When LiURuO$_{6}$ in P$\bar{3}$1c is calculated with r²SCAN+U, the cell volume is 204.7 Å³ and the number of formula units Z is 2.
When Ni$_{9}$O$_{10}$ in P$\bar{1}$ is calculated with r²SCAN+U, the cell volume (19 atoms) is 178.8 Å³ and the volume per atom is 9.410 Å³.
We ran r2SCAN meta-GGA on elemental silver (Ag) and found that its cell volume is 69.20 Å³ and its number of atoms in the cell is 4.
We ran r2SCAN meta-GGA on Cs7I6 in R-3 and found that its cell volume (hexagonal axes) is 2473 Å³, its number of formula units Z is 3 and its volume per atom is 63.41 Å³.
We ran BLYP on trigonal caesium nitrate and found that its cell volume is 909.9 Å³, its number of formula units Z is 9 and its volume per atom is 20.22 Å³.
We ran DFT (PBEsol) on AlBN$_{2}$ in R3m and found that its cell volume (hexagonal axes, 12 atoms) is 98.39 Å³.
We ran DFT (PBE) on TiNb in Cmmm and found that its cell volume (4 atoms) is 70.36 Å³ and its volume per atom is 17.59 Å³.
When Sr$_{2}$La$_{3}$ScSn$_{2}$O$_{12}$ in R3 is calculated with DFT (PBEsol), the cell volume (hexagonal axes) is 874.2 Å³ and the number of formula units Z is 3.
We ran r²SCAN+rVV10 on Y$_{2}$SnSe in I4$_{1}$/amd and found that its cell volume (16 atoms) is 431.8 Å³.
When Na$_{4}$Pt$_{4}$CdSn in C2 is calculated with r2SCAN meta-GGA, the cell volume is 440.4 Å³ and the number of formula units Z is 2.
When KPbMnCl$_{6}$ in C2/c is calculated with r²SCAN+U+rVV10, the cell volume is 1048 Å³ and the number of atoms in the cell is 36.
We ran r2SCAN meta-GGA on ScPtAs in P63mc and found that its cell volume is 107.0 Å³ and its number of formula units Z is 2.
We ran DFT (PBEsol) on InGaAlN3 in Imm2 and found that its cell volume is 147.6 Å³ and its number of atoms in the cell is 12.
We ran revPBE+D3 on C15 NdIr$_{2}$ and found that its cell volume (24 atoms) is 437.5 Å³.
When Ba2SrFeO6 in I4/m is calculated with PET-OMat-S (machine-learned potential), the cell volume is 309.6 Å³ and the number of formula units Z is 2.
When Zn$_{2}$SeS in P3m1 is calculated with Stillinger-Weber (force field), the cell volume is 170.6 Å³ and the number of formula units Z is 2.
When Bi$_{2}$Ti$_{3}$O$_{9}$ in Ima2 is calculated with r²SCAN+rVV10, the cell volume (56 atoms) is 701.1 Å³.
When La$_{3}$Ni$_{2}$Au$_{2}$ in C2/m is calculated with r2SCAN meta-GGA, the cell volume (Z = 2) is 335.3 Å³.
We ran revPBE on CaMg$_{4}$Ta in P$\bar{6}$m2 and found that its cell volume (12 atoms) is 299.1 Å³ and its volume per atom is 24.92 Å³.
We ran r²SCAN+D3(BJ) on Pt$_{2}$Se$_{3}$S in P2/m and found that its cell volume is 252.4 Å³ and its number of formula units Z is 2.
We ran r²SCAN+rVV10 on RbNa$_{2}$Bi in Pmmn and found that its cell volume (Z = 2) is 297.3 Å³ and its volume per atom is 37.16 Å³.
When Rh2AsBi in P21/c is calculated with r²SCAN+SOC, the cell volume (16 atoms) is 297.3 Å³ and the volume per atom is 18.58 Å³.
We ran r2SCAN meta-GGA on Ba$_{3}$SnTi$_{2}$O$_{9}$ in Amm2 and found that its cell volume (Z = 2) is 403.3 Å³.
When FrGaGe in P$\bar{6}$m2 is calculated with r2SCAN meta-GGA, the cell volume (Z = 1) is 100.4 Å³.
When InAlAs2 in R3m is calculated with SevenNet-l3i5 (machine-learned potential), the cell volume (hexagonal axes) is 318.8 Å³ and the number of formula units Z is 3.
When Nb$_{4}$VRu in P4/mmm is calculated with r2SCAN meta-GGA, the cell volume is 98.94 Å³ and the number of formula units Z is 1.
When Ta$_{2}$AuZn in P4/mmm is calculated with DFT-LDA, the cell volume is 62.46 Å³ and the number of formula units Z is 1.
We ran DFT (PBE) on InAlAsSb in R3m and found that its cell volume (hexagonal axes, 12 atoms) is 356.7 Å³ and its volume per atom is 29.72 Å³.
When ZnPbS2 in P4mm is calculated with MACE-MPA-0 (machine-learned potential), the cell volume (Z = 1) is 100.7 Å³.
When Ga5AlAs5Sb in P3m1 is calculated with r2SCAN meta-GGA, the cell volume is 285.1 Å³, the number of atoms in the cell is 12 and the volume per atom is 23.75 Å³.
When Si$_{4}$CGe$_{3}$ in P$\bar{4}$m2 is calculated with GFN1-xTB (tight binding), the cell volume is 155.5 Å³ and the number of formula units Z is 1.
We ran r2SCAN meta-GGA on Ti4Ni3Pd9 in Amm2 and found that its cell volume (32 atoms) is 447.0 Å³.